Calculated properties

| Crystal | Space group | System | Functional | Remark | Defect formation energy [eV] |
|---|---|---|---|---|---|
| Au3Pt2Ba | P6/mmm | neutral vacancy on the barium sublattice, 36 atoms per supercell, pure elements as reference | PET-OMAD-S (machine-learned potential) | - | 4.33 |
| PtSr2H4 | I4/mmm | neutral vacancy on the strontium sublattice, 35 atoms per supercell, pure elements as reference | HSE | doubtful: it includes the strain energy of another functional's geometry | 5.66 |
| Al2NP | P-4m2 | neutral Cu interstitial, 32-atom cell, from the pure elements | optB88-vdW | doubtful: it includes the strain energy of another functional's geometry | 1.72 |
| Zr3HfSb2P2 | P3m1 | neutral vacancy on the zirconium sublattice (site 1 of 3), 32 atoms per supercell, pure elements as reference | HSE | doubtful: it includes the strain energy of another functional's geometry | 4.12 |
| In3Ga5P7As | Pmm2 | neutral In-on-P antisite (site 1 of 7), 32-atom cell, from the pure elements | r²SCAN | doubtful | 2.84 |
| barium zinc pyrophosphate | P-1 | neutral vacancy on the zinc sublattice, zinc-rich environment | r²SCAN | - | 7.13 |
| GaAg3Y4 | R-3m | neutral silver on the yttrium site (next to 5 Ag and 3 Ga), 32 atoms per supercell, pure elements as reference | GGA-PBEsol | - | 1.06 |
| Zn2HgCdSe4 | P-42m | neutral vacancy on the mercury sublattice, 32 atoms per supercell, pure elements as reference | PET-OMAD-S (machine-learned potential) | - | 2.18 |
| AlIn3P4 | R-3m | neutral vacancy on the phosphorus sublattice (next to 3 Al and 3 In), 32 atoms per supercell, pure elements as reference | r²SCAN | - | 0.10 |
| SnAlCu14 | Amm2 | neutral boron interstitial defect, 48 atoms per supercell, pure elements as reference | WC | doubtful: it includes the strain energy of another functional's geometry | 1.55 |
| In2GaP2As | Cm | neutral Ga vacancy, 36-atom cell, from the pure elements | AM05 | doubtful: it includes the strain energy of another functional's geometry | 3.94 |
| Al3GaPAs3 | P3m1 | neutral vacancy on the arsenic sublattice (next to 3 Al and 1 Ga), 32 atoms per supercell, pure elements as reference | DFT-LDA | doubtful: it includes the strain energy of another functional's geometry | 3.89 |
| LaPO4 | P21/c | neutral La vacancy, 24-atom cell, from the pure elements | DFT-LDA | doubtful: it includes the strain energy of another functional's geometry | 15.92 |
| ZnAg2GeTeS3 | P1 | neutral vacancy on the zinc sublattice, zinc-rich environment | r2SCAN+rVV10 | - | 2.69 |
| Bi2NiZr3Hf3 | P31m | neutral vacancy on the zirconium sublattice, 27 atoms per supercell, pure elements as reference | optB88-vdW | doubtful: it includes the strain energy of another functional's geometry | 2.00 |
| AuCu4Sn | F-43m | neutral Au-on-Sn antisite, 24-atom cell, from the pure elements | vdW-DF2 | doubtful | -0.34 |
| Cr4WSc | F-43m | neutral vacancy on the chromium sublattice, 24 atoms per supercell, pure elements as reference | r2SCAN-L | doubtful: it includes the strain energy of another functional's geometry | 3.01 |
| Co5Ni2Al7 | P-1 | neutral Ni vacancy, 28-atom cell, from the pure elements | SevenNet-l3i5 (machine-learned potential) | - | 0.97 |
| W3V5O20 | P1 | neutral vacancy on the vanadium sublattice, under V-rich growth conditions, 1a site at x = 0.82, y = 0.34, z = 0.8 | r2SCAN+U | - | 7.75 |
| IrTa7 | Pm-3 | neutral iridium on the tantalum site (12-fold site), supercell of 32 atoms, under iridium-rich conditions | SevenNet-l3i5 (machine-learned potential) | - | -1.67 |
| Hf5N2 | C2/c | neutral vacancy on the nitrogen sublattice, nitrogen-rich environment | r²SCAN | - | 3.93 |
| AlCoNb | Amm2 | neutral vacancy on the niobium sublattice (next to 5 Al, 7 Co and 4 Nb), 36 atoms per supercell, pure elements as reference | PET-OMat-S (machine-learned potential) | - | 2.53 |
| La4Mg3 | Cmmm | neutral vacancy on the magnesium sublattice (site 2 of 2), supercell of 28 atoms, under magnesium-rich conditions | r²SCAN | - | 0.96 |
| BiCuBa | P-6m2 | neutral bismuth on the copper site, 24 atoms per supercell, pure elements as reference | GGA-PBEsol | - | 0.08 |
| NbCo | P63/mmc | neutral Nb vacancy (16-fold site), 36-atom cell, Nb-rich | rev-vdW-DF2 | doubtful: it includes the strain energy of another functional's geometry | 2.67 |
| Al2InN3 | R3 | neutral vacancy on the nitrogen sublattice (site 4 of 4), 24 atoms per supercell, pure elements as reference | DFT-LDA | doubtful: it includes the strain energy of another functional's geometry | 6.10 |
| MoW3Se5Te3 | P1 | neutral selenium on the tellurium site (next to 3 W), 24 atoms per supercell, pure elements as reference | optB88-vdW | doubtful: it includes the strain energy of another functional's geometry | -0.92 |
| W3Mo | P4/mmm | neutral Mo vacancy, Mo-rich | r²SCAN | - | 3.53 |
| Ni7PdPtFe3 | Pmm2 | neutral palladium on the iron site (next to 10 Ni and 2 Pt), 48 atoms per supercell, pure elements as reference | r²SCAN | - | 0.74 |
| LiLuPdGe | F-43m | neutral Li-on-Ge antisite, 32-atom cell, from the pure elements | SOGGA | - | 2.51 |
| BiSc5Te4 | Immm | neutral vacancy on the scandium sublattice (site 3 of 3), 30 atoms per supercell, pure elements as reference | GGA-PBEsol | - | 0.18 |
| ZnNa2O2 | P21/c | neutral vacancy on the sodium sublattice (site 1 of 2), 40 atoms per supercell, pure elements as reference | r2SCAN+rVV10 | - | 3.26 |